Hf2TiNi (space group P4/mmm) / r2SCAN+rVV10 / unit cell volume (4 atoms) 69.63 Å³
SrAgAl6 (space group P4/mmm) / r2SCAN+SOC / unit cell volume 165.6 Å³ / number of formula units Z 1 / volume per atom 20.70 Å³
ZrSnO4 (space group Pc) / PBE / unit cell volume 146.2 Å³ / number of atoms in the cell 12
alpha-ditantalum carbide / r²SCAN / unit cell volume (Z = 1) 41.40 Å³
HgTeS2 (space group C2/m) / r2SCAN+D3(BJ) / unit cell volume (Z = 2) 198.7 Å³
TaW2MoSe8 (space group P-6m2) / GFN1-xTB (tight binding) / unit cell volume (Z = 1) 227.9 Å³ / volume per atom 18.99 Å³
SrNbO3 (space group P4/mbm) / r²SCAN / unit cell volume (Z = 2) 130.9 Å³
C16H11IO (space group P1) / PET-OMAD-S+D3(BJ) (machine-learned potential) / unit cell volume 299.4 Å³ / number of atoms in the cell 29
L21 Ni2MnGa / r²SCAN / unit cell volume 192.0 Å³ / number of atoms in the cell 16 / volume per atom 12.00 Å³
Zr2Se (space group C2/m) / r²SCAN / unit cell volume (24 atoms) 548.6 Å³
Fe3Sb2 (space group P21/m) / r2SCAN+rVV10 / unit cell volume 677.6 Å³ / number of formula units Z 8
Mn3Ir (space group P63/mmc) / PET-MAD-S 1.6 (machine-learned potential) / unit cell volume 91.90 Å³ / number of formula units Z 2